Simulation summary

At the r²SCAN+rVV10 level, SrHgCl (P4/nmm, #129) shows a unit cell volume (Z = 2) of 164.9 Å³ and a volume per atom of 27.48 Å³.
According to r²SCAN+rVV10, Rb2NaRhBr6 (P-3m1) has a unit cell volume of 313.2 Å³, a number of formula units Z of 1 and a volume per atom of 31.32 Å³.
At the r²SCAN level, CaC2N2S2 (C2/c, #15) shows a conventional cell volume of 484.9 Å³ and a number of formula units Z of 4.
According to RPBE, CuNb (Pm-3m) has a unit cell volume of 31.21 Å³ and a number of formula units Z of 1.
According to r²SCAN+rVV10, NaTi3VO3 (R3m, #160) has a conventional cell volume (hexagonal axes, 24 atoms) of 279.1 Å³ and a volume per atom of 11.63 Å³.
According to r²SCAN, NbZr2SiC4 (P3m1) has a conventional cell volume (8 atoms) of 114.7 Å³ and a volume per atom of 14.34 Å³.
At the PBEsol level, LaAsO3 (R3m, #160) shows a cell volume (hexagonal axes) of 299.1 Å³ and a number of formula units Z of 3.
At the HSE06 level, Pd3Se2 (R32) shows a volume of the unit cell (hexagonal axes, 15 atoms) of 281.8 Å³.
According to r²SCAN+D3(BJ), MoReS4 (P-3m1, #164) has a cell volume of 213.2 Å³ and a number of atoms in the cell of 12.
At the MACE-MPA-0 (machine-learned potential) level, Na7LiB4O10 (P1, #1) shows a unit-cell volume of 256.9 Å³ and a number of formula units Z of 1.
According to r²SCAN, Tl2ZrCl4Br2 (C2/m, #12) has a cell volume V of 547.4 Å³ and a number of atoms in the cell of 18.
At the PBEsol level, Be4ZnCd3S2Te6 (Fmm2, #42) shows a cell volume of 1579 Å³, a number of atoms in the cell of 64 and a volume per atom of 24.67 Å³.
According to r²SCAN, Tm2S3 (P6322, #182) has a unit cell volume of 240.8 Å³ and a number of atoms in the cell of 10.
According to PET-MAD-S 1.6 (machine-learned potential), Pb3GeSn8S8Te2Se2 (Cm) has a cell volume (48 atoms) of 1365 Å³.
At the BLYP level, TaNb6Au (Pm-3, #200) shows a unit cell volume of 151.9 Å³ and a number of formula units Z of 1.
According to PET-OMAD-S (machine-learned potential), YPtSb (F-43m) has a unit cell volume of 278.8 Å³ and a number of atoms in the cell of 12.
At the r²SCAN level, Mn5Co6Ga (Cmmm, #65) shows a cell volume V (Z = 2) of 274.1 Å³.
At the PET-OMAD-S (machine-learned potential) level, InGa2BP4 (Pm, #6) shows a volume of the unit cell of 151.5 Å³, a number of atoms in the cell of 8 and a volume per atom of 18.93 Å³.
According to PBE, LuZrCl7 (P21/m, #11) has a cell volume V (18 atoms) of 663.3 Å³.
At the r²SCAN level, Cs2NaIrF6 (Fm-3m, #225) shows a cell volume V of 670.0 Å³, a number of formula units Z of 4 and a volume per atom of 16.75 Å³.
At the PBEsol level, CaZn2As2 (P-3m1, #164) shows a cell volume V of 101.9 Å³ and a number of formula units Z of 1.
At the PET-MAD (a learned potential that was trained on r²SCAN), at its own relaxed structure and not DFT's level, CsCl-type LuPd (Pm-3m) shows a volume of the unit cell of 39.54 Å³ and a number of atoms in the cell of 2.
At the WC level, Lu2RuNi3 (R-3m, #166) shows a unit-cell volume (hexagonal axes) of 264.5 Å³ and a number of atoms in the cell of 18.
At the PET-OMat-S (machine-learned potential) level, monoclinic Cr3Te4 shows a unit cell volume of 348.3 Å³, a number of formula units Z of 2 and a volume per atom of 24.88 Å³.